First-principles data

Calculations on Bi3Te4 (space group No. 166) with r2SCAN+rVV10 yield a Bi–Te nearest-neighbor distance of 3.07 Å.